Calculations on Am₃NbO₆ (space group P2₁/c, monoclinic) with r²SCAN yield an electron occupation of the 2p subshell per oxygen atom of 4.8 and a band center ε_2p − E_VBM of occupied O states of -5.03 eV. With r²SCAN, we obtain for BaAu₂Ge₂ (space group I4/mmm, tetragonal) an electron occupation of the 5p subshell per barium atom of 6.0, a centre of gravity of the occupied Ba 5p states with respect to the Fermi energy of -13.47 eV, an electron occupation of the 5d subshell per gold atom of 9.6, a centre of gravity of the occupied Au 5d states with respect to the Fermi energy of -4.92 eV, an electron occupation of the 4s subshell per germanium atom of 1.7 and a centre of gravity of the occupied Ge 4s states with respect to the Fermi energy of -8.17 eV. Calculations on copper(II) hypophosphite (space group Pbca, orthorhombic) with r2SCAN+rVV10 yield an electron occupation of the 2p subshell per oxygen atom of 5.0 and a band center ε_2p − E_VBM of occupied O states of -3.44 eV. With r2SCAN+rVV10, we obtain for Sn₃As₂Te₆ (space group P3̄, trigonal) an electron occupation of the 4p subshell per arsenic atom of 3.1, a centre of gravity of the occupied As 4p states with respect to the Fermi energy of -4.68 eV, an electron occupation of the 5s subshell per tellurium atom of 1.8, a centre of gravity of the occupied Te 5s states with respect to the Fermi energy of -11.79 eV, an electron occupation of the 5p subshell per tellurium atom of 4.2 and a centre of gravity of the occupied Te 5p states with respect to the Fermi energy of -3.30 eV.